Simulation summary

compound, symmetry, functional, result
Ru2LaBaO6, P4/mmm, DFT-r2SCAN, unit cell volume 127.1 Å³; number of atoms in the cell 10; volume per atom 12.71 Å³
AgBaGe2, Cmcm, DFT-r2SCAN, conventional cell volume (Z = 4) 423.8 Å³
CuAu3, Pm-3m, SevenNet-0 (machine-learned potential), conventional cell volume (Z = 1) 66.48 Å³; volume per atom 16.62 Å³
NbMoWCrN2, P4mm, DFT-r2SCAN, unit-cell volume (Z = 1) 71.97 Å³; volume per atom 11.99 Å³
CSi5, Imm2, GFN1-xTB (tight binding), unit cell volume (12 atoms) 213.2 Å³; volume per atom 17.77 Å³
Nb2NaO4, Pmmn, DFT-r2SCAN, unit cell volume (Z = 4) 362.9 Å³
Co2WTi3, P4/mmm, EAM (force field), volume of the conventional unit cell 91.08 Å³; number of atoms in the cell 6; volume per atom 15.18 Å³
Cd3Ca, Pm-3m, revPBE, unit cell volume (4 atoms) 104.8 Å³
MoVB2, Pm, DFT-PBEsol, unit cell volume 38.21 Å³; number of atoms in the cell 4
BH3, Pm-3m, DFT-PBEsol, conventional cell volume (Z = 1) 21.93 Å³; volume per atom 5.482 Å³
Bi2O2Se, I4/mmm, DFT-PBEsol, conventional cell volume (Z = 2) 182.3 Å³
TbSeI, Pmmn, rev-vdW-DF2, conventional cell volume 210.5 Å³; number of atoms in the cell 6
ZnTe, P6_222, CHGNet 0.3.0+D3(BJ) (machine-learned potential), volume of the unit cell 152.9 Å³; number of formula units Z 3
Pd8Co, I4/mmm, MACE-MPA-0 (machine-learned potential), unit cell volume (Z = 2) 270.9 Å³; volume per atom 15.05 Å³
BiAu4In4Sb3, P-43m, MACE-MPA-0 (machine-learned potential), cell volume 319.5 Å³; number of atoms in the cell 12; volume per atom 26.63 Å³
HfTaTiO6, Imm2, SevenNet-0 (machine-learned potential), volume of the conventional unit cell 185.6 Å³; number of formula units Z 2
Fe2Re2HfCd, Pm, DFT-PBEsol, cell volume V 180.0 Å³; number of formula units Z 2
Hf3Te2, I4/mmm, optB86b-vdW, unit cell volume 244.3 Å³; number of atoms in the cell 10
AgNaO2, Cmcm, DFT-PBEsol, unit cell volume (16 atoms) 232.1 Å³; volume per atom 14.51 Å³
NiLaSiN, P4/nmm, DFT-PBEsol, cell volume V (Z = 2) 119.2 Å³
CdSb2, P-3m1, PET-OMat-S (machine-learned potential), unit-cell volume (Z = 1) 88.68 Å³; volume per atom 29.56 Å³
MoTi5N6, C2/m, PET-MAD-S 1.6 (machine-learned potential), unit-cell volume 229.9 Å³; number of formula units Z 2
V5Nb, Cmmm, DFT-PBEsol, conventional cell volume 165.1 Å³; number of formula units Z 2
GaCd2Li, Fm-3m, DFT-r2SCAN, cell volume V 298.2 Å³; number of formula units Z 4; volume per atom 18.64 Å³